crystal & symmetry & theory & remark & total magnetic moment [μB per formula unit] \\
\hline
Cs$_{3}$Ge & P1 & r2SCAN & - & 0.00 \\
MnFeB$_{2}$ & Pmmn & PBEsol & the magnetic order is undecided & 2.70 \\